Simulation summary

Y$_{3}$RuAl$_{3}$Sn$_{2}$(10$\bar{1}$0) slab (space group P$\bar{6}$2m), 6.2-Å-thick slab by r2SCAN meta-GGA -> mean density of states in a window of roughly ±0.2 eV centred on E$_{F}$ 0.795 states/eV per atom
TaMo6 (space group Fmmm) by MS-PBEl -> mean density of states in a window of roughly ±0.2 eV centred on E$_{F}$ 0.494 states/eV per atom